[DFT-r2SCAN] orthorhombic Cu2MgSiS2Se2 (Fmm2, No. 42): wavenumber of the lowest-lying optical phonon at the Brillouin zone centre (negative if imaginary) = 69.52 cm-1, mean linear expansion coefficient α at 300 K = 8.319 ppm/K, Gruneisen gamma at 300 K = 0.991, molar heat capacity at constant pressure and 300 K = 180.40 J/(mol K), entropy (298.15 K) = 245.20 J/(mol K)